| Compound | Space group | Theory | Result |
|---|---|---|---|
| HfZr<sub>5</sub>N<sub>6</sub> | C2/m, #12 | GGA-PBEsol | unit cell volume (24 atoms) 281.5 Å³ |
| PbSn<sub>4</sub>Se<sub>5</sub> | I4/m, #87 | GGA-PBEsol | unit cell volume (20 atoms) 536.1 Å³; volume per atom 26.81 Å³ |
| PbSiCSn | Pmn2<sub>1</sub>, #31 | GGA-PBEsol | unit cell volume 159.2 Å³; number of formula units Z 2 |
| Li<sub>3</sub>TaSe<sub>4</sub> | I-43m, #217 | r2SCAN+rVV10 | unit cell volume (Z = 8) 1254 Å³; volume per atom 19.60 Å³ |
| Ge3SSe5 | P31m | r2SCAN+D3(BJ) | unit cell volume (Z = 1) 201.1 Å³ |
| Y8Si3PS4 | R-3m | r²SCAN | unit cell volume (hexagonal axes, Z = 3) 1110 Å³ |
| Cd<sub>5</sub>S<sub>2</sub>SeTe<sub>2</sub> | C2/m, #12 | MACE-MPA-0 (machine-learned potential) | unit cell volume (20 atoms) 497.0 Å³; volume per atom 24.85 Å³ |
| CoPd<sub>3</sub>Si<sub>8</sub> | Pmmm, #47 | GGA-PBEsol | unit cell volume 178.3 Å³; number of atoms in the cell 12 |
| Ba<sub>8</sub>Ta<sub>7</sub>O<sub>24</sub> | P-3m1, #164 | r²SCAN | unit cell volume 550.3 Å³; number of formula units Z 1 |
| RbICl<sub>2</sub> | P6<sub>3</sub>/mmc, #194 | HSE06 | unit cell volume (Z = 2) 383.7 Å³ |
| CaCoO<sub>3</sub> | Imma, #74 | r²SCAN | unit cell volume 205.4 Å³; number of formula units Z 4 |
| KTl<sub>2</sub>TaSe<sub>4</sub> | I-42m, #121 | r²SCAN | unit cell volume (Z = 2) 511.3 Å³ |